At the r2SCAN + SOC level, HgTeF$_{6}$ (P$\bar{3}$1c, no. 163) shows a VB spin splitting of 0.00 meV, a linear-in-k valence-band spin-splitting parameter of 0.00 eV Å, a conduction band spin-splitting energy of 0.00 meV and a spin-splitting parameter α of the conduction band of 0.00 eV Å.

At the r²SCAN level, LaNiPtGa (R3m, no. 160) shows a frequency of the lowest Γ-point optical mode (negative values denote imaginary frequencies) of 79.52 cm⁻¹.

At the r²SCAN level, CoPd8 (I4/mmm) shows a C$_{11}$ of 288 GPa, a C$_{12}$ of 104 GPa, a C$_{13}$ of 156 GPa, a C$_{33}$ of 231 GPa, a C$_{44}$ of 93.9 GPa and a C$_{66}$ of 37.3 GPa.

At the HSE level, BiPtCr$_{2}$O$_{8}$ (Cmmm, no. 65) shows a calculated E$_{g}$ of 0.23 eV.

According to r2SCAN+rVV10, K$_{3}$AgCd$_{2}$Cl$_{9}$ (P$\bar{3}$m1, no. 164) has a closest Ag–Cl contact distance of 2.55 angstrom, a closest Cd–Cl contact distance of 2.56 angstrom and a closest K–Cl contact distance of 3.54 angstrom.

At the r2SCAN+rVV10 level, the Cr(110)/BaO-terminated BaZrO$_{3}$(001) (cubic perovskite structure) interface (remark: this method failed a lab check: a work of adhesion's change between two substrates) shows a reversible work per unit area to separate the interface into two free surfaces of 1.06 J/m², a work of adhesion (capped at twice the metal surface energy) of 1.06 J/m² and a contact angle of 131 °.

According to rVV10, Ti2ZrS4Se2 (P3m1) (-0.5% biaxial strain in the (0001) plane) has an electronic density of states near the Fermi level (within about 0.2 eV) of 0.218 states/eV per atom, an energy relative to the unstrained structure of 0.456 meV atom⁻¹ and a mean in-plane normal stress in the tension-positive convention of -0.689 GPa.

According to r²SCAN, TiPt$_{3}$Al (C2/c, no. 15) has an E$_{f}$ of -1.00 eV/atom.

According to r²SCAN, Sn4Mn6YGe2 (#191) has an occupation n_5p per Sn atom of 2.9, a centre of gravity of the occupied Sn 5p states with respect to the Fermi energy of -3.42 eV, an occupation n_4s per Ge atom of 1.5, a centre of gravity of the occupied Ge 4s states with respect to the Fermi energy of -9.20 eV, an occupation n_4p per Ge atom of 3.2 and a centre of gravity of the occupied Ge 4p states with respect to the Fermi energy of -3.40 eV.

In experiments on K2Ti6O13 (C2/m), the thermal conductivity is 3.52 W/(m K) (ceramic, 300 K, 2.2% porosity). At the r²SCAN level, jeppeite (K2Ti6O13) (C2/m) (at 300 K) shows a κ$_{L}$ of 4.2 W/m·K, a κ$_{L}$ (isotopically pure) of 4.2 W/m·K, a κ$_{L}$ at 100 nm grain size of 3.3 W/m·K, a thermal diffusivity of the lattice of 1.7 mm²/s, a C$_{V}$/V of 2.47 MJ/(m³ K) and an anharmonic linewidth/frequency (heat-capacity-weighted, %) of 2.9.

At the r²SCAN level, Au$_{2}$Ga$_{2}$Bi (I4/mmm, no. 139) shows a mean Au Bader volume of 23.2 Å³, a mean Ga Bader volume of 14.8 Å³ and a mean Bi Bader volume of 25.7 Å³.

According to r²SCAN, YCu6O8Cl (Fm-3m) has an abs. cross section per particle volume (small sphere in water, 400–700 nm) of 19 μm²/μm³ and an abs. cross section per particle volume (small sphere in water, 700–1350 nm) of 7.8 μm²/μm³.

At the r²SCAN level, LaInO$_{3}$ (Imma, no. 74) shows a shear modulus of 55.2 GPa, an elastic modulus (E) of 148 GPa, a Poisson coefficient of 0.34, a ρ of 7.09 g cm⁻³, a bulk modulus B of 148 GPa and a universal anisotropy index A^U of 0.26.

At the r²SCAN level, amorphous NiWSiN (atomic ratio Ni:W:Si:N = 60:9:9:22) (remark: a learned potential made the glass; this method failed its lab check) shows a total thermal conductivity at room temperature of 4.56 W/m·K, a thermal conductivity due to electrons at room temperature of 3.92 W/m·K and a κ$_{ph}$ at room temperature of 0.64 W/m·K.

According to r2SCAN+rVV10, SiC(110) (F$\bar{4}$3m) on cubic SrO(100) has a work per unit area to separate the interface into two free surfaces of 0.98 J/m², a shortest film–substrate distance of 1.65 angstrom and a potential step due to the interface dipole of 2.06 eV.

At the r²SCAN level, Mg$_{16}$CoAl$_{12}$ (Cm, no. 8) shows a volume per atom of 19.2 Å³/atom.